Calculated properties

Compound  Space group  Theory  Result
Hf$_{2}$MnRh  Fm$\bar{3}$m, no. 225  r2SCAN  E$_{hull}$ 64 meV per atom; cohesive energy of the solid 5.83 eV/atom; total density of states (TDOS) at E$_{F}$ 0.25 per eV per atom; bare electronic specific heat coefficient γ 2.36 mJ/(mol K²); ρ 13.07 g/cm³; formation energy per atom including spin-orbit coupling -0.496 eV/atom
ordered Mg$_{7}$Hf$_{0.5}$Zr$_{0.5}$  Pm, no. 6  r2SCAN  E$_{hull}$ 40 meV per atom; cohesive energy of the solid 2.21 eV/atom; total density of states (TDOS) at E$_{F}$ 0.49 per eV per atom; bare electronic specific heat coefficient γ 9.20 mJ/(mol K²); ρ 2.83 g/cm³; formation energy per atom including spin-orbit coupling 0.037 eV/atom
CrP$_{2}$S$_{6}$  R3, no. 146  r²SCAN+rVV10  E$_{hull}$ 79 meV per atom; cohesive energy of the solid 3.67 eV/atom; total density of states (TDOS) at E$_{F}$ 0.65 per eV per atom; bare electronic specific heat coefficient γ 13.86 mJ/(mol K²); ρ 2.73 g/cm³
Sc4MgIr2  R-3m  r2SCAN  E$_{hull}$ 36 meV per atom; cohesive energy of the solid 5.29 eV/atom; total density of states (TDOS) at E$_{F}$ 0.85 per eV per atom; bare electronic specific heat coefficient γ 14.00 mJ/(mol K²); ρ 7.07 g/cm³; formation energy per atom including spin-orbit coupling -0.706 eV/atom
LaHf$_{2}$Co$_{9}$  R$\bar{3}$m, no. 166  r2SCAN  E$_{hull}$ 80 meV per atom; cohesive energy of the solid 5.04 eV/atom; total density of states (TDOS) at E$_{F}$ 0.94 per eV per atom; bare electronic specific heat coefficient γ 26.8 mJ/(mol K²); ρ 10.16 g/cm³; formation energy per atom including spin-orbit coupling -0.106 eV/atom
TiNi$_{6}$Zn$_{3}$  P2$_{1}$/m, no. 11  r2SCAN  E$_{hull}$ 60 meV per atom; cohesive energy of the solid 3.98 eV/atom; total density of states (TDOS) at E$_{F}$ 0.45 per eV per atom; bare electronic specific heat coefficient γ 10.7 mJ/(mol K²); ρ 8.54 g/cm³
Ni4ErP2  No. 136  r2SCAN  E$_{hull}$ 0.0 meV per atom; total density of states (TDOS) at E$_{F}$ 0.69 per eV per atom; bare electronic specific heat coefficient γ 11.41 mJ/(mol K²); ρ 8.77 g/cm³
PtAu$_{2}$  C2/m, no. 12  r2SCAN  E$_{hull}$ 26 meV per atom; cohesive energy of the solid 4.15 eV/atom; total density of states (TDOS) at E$_{F}$ 0.47 per eV per atom; bare electronic specific heat coefficient γ 3.30 mJ/(mol K²); ρ 19.48 g/cm³; formation energy per atom including spin-orbit coupling 0.019 eV/atom
La$_{2}$ScGa$_{2}$  C2/m, no. 12  r2SCAN  E$_{hull}$ 32 meV per atom; cohesive energy of the solid 4.09 eV/atom; total density of states (TDOS) at E$_{F}$ 0.66 per eV per atom; bare electronic specific heat coefficient γ 7.80 mJ/(mol K²); ρ 5.60 g/cm³
CoPdGe2  Pmc21  r2SCAN  E$_{hull}$ 10 meV per atom; cohesive energy of the solid 4.40 eV/atom; total density of states (TDOS) at E$_{F}$ 0.15 per eV per atom; bare electronic specific heat coefficient γ 1.40 mJ/(mol K²); ρ 8.88 g/cm³
NiPS  Pmn2$_{1}$, no. 31  r2SCAN  E$_{hull}$ 31 meV per atom; cohesive energy of the solid 4.09 eV/atom; total density of states (TDOS) at E$_{F}$ 0.49 per eV per atom; bare electronic specific heat coefficient γ 3.48 mJ/(mol K²); ρ 4.63 g/cm³
CrMnCuAu  I-4m2  r2SCAN  E$_{hull}$ 39 meV per atom; cohesive energy of the solid 3.64 eV/atom; total density of states (TDOS) at E$_{F}$ 0.42 per eV per atom; bare electronic specific heat coefficient γ 3.96 mJ/(mol K²); ρ 10.48 g/cm³; formation energy per atom including spin-orbit coupling -0.152 eV/atom
TaVGa  Imma, no. 74  r2SCAN  E$_{hull}$ 45 meV per atom; cohesive energy of the solid 5.44 eV/atom; total density of states (TDOS) at E$_{F}$ 0.60 per eV per atom; bare electronic specific heat coefficient γ 4.26 mJ/(mol K²); ρ 11.02 g/cm³; formation energy per atom including spin-orbit coupling -0.284 eV/atom
Pd$_{6}$Cu$_{5}$Sn  Cmmm, no. 65  r2SCAN  E$_{hull}$ 0.0 meV per atom; cohesive energy of the solid 4.20 eV/atom; total density of states (TDOS) at E$_{F}$ 0.22 per eV per atom; bare electronic specific heat coefficient γ 6.4 mJ/(mol K²); ρ 10.72 g/cm³; formation energy per atom including spin-orbit coupling -0.248 eV/atom
TlCuMnTeSe$_{2}$  P2$_{1}$/m, no. 11  r2SCAN  E$_{hull}$ 52 meV per atom; cohesive energy of the solid 3.20 eV/atom; total density of states (TDOS) at E$_{F}$ 0.36 per eV per atom; bare electronic specific heat coefficient γ 5.10 mJ/(mol K²); ρ 6.97 g/cm³; formation energy per atom including spin-orbit coupling -0.427 eV/atom
Chevrel-phase CeMo$_{6}$Se$_{8}$  -  r2SCAN  E$_{hull}$ 0.0 meV per atom; cohesive energy of the solid 4.74 eV/atom; total density of states (TDOS) at E$_{F}$ 0.52 per eV per atom; bare electronic specific heat coefficient γ 18.4 mJ/(mol K²); ρ 7.07 g/cm³